We ran r2SCAN on orthorhombic SrAu2SnS4 [I222] and found that its volume of the conventional unit cell is 413.4 Å³ and its number of atoms in the cell is 16.
We ran PBE+D3(BJ) on InGa3Se2S2 [P3m1] and found that its volume of the conventional unit cell is 194.2 Å³, its number of formula units Z is 1 and its volume per atom is 24.27 Å³.
We ran PBEsol on orthorhombic Na3SbAs2Cl2 [Fmm2] and found that its volume of the conventional unit cell is 755.0 Å³, its number of atoms in the cell is 32 and its volume per atom is 23.59 Å³.
We ran r2SCAN+rVV10 on orthorhombic digallium tetrabromide [Pnna] and found that its volume of the conventional unit cell (24 atoms) is 734.6 Å³.
When hexagonal rhenium(VI) oxide [P6_322] is calculated with LDA, the volume of the conventional unit cell is 90.18 Å³ and the number of formula units Z is 2.
When rhombohedral MgZn3 [R-3m] is calculated with r2SCAN, the volume of the conventional unit cell (hexagonal axes) is 572.8 Å³ and the number of atoms in the cell is 36.
When Sc2Ge2Te5 [P-3m1] is calculated with LDA, the volume of the conventional unit cell is 244.2 Å³ and the number of atoms in the cell is 9.
When hexagonal CoPt5 [P-62m] is calculated with HSE06, the volume of the conventional unit cell is 89.31 Å³ and the number of atoms in the cell is 6.
When monoclinic Mg2Hg2RhNi [C2] is calculated with HSE06, the volume of the conventional unit cell is 233.6 Å³ and the number of atoms in the cell is 12.
When high boracite (Mg3B7O13Cl) is calculated with r2SCAN, the volume of the conventional unit cell (192 atoms) is 1751 Å³ and the volume per atom is 9.120 Å³.
When orthorhombic Sr2Ni3N2 [Cmce] is calculated with r2SCAN, the volume of the conventional unit cell (28 atoms) is 485.5 Å³.
When triclinic LaNb7O19 [P1] is calculated with HSE06, the volume of the conventional unit cell is 365.9 Å³ and the number of atoms in the cell is 27.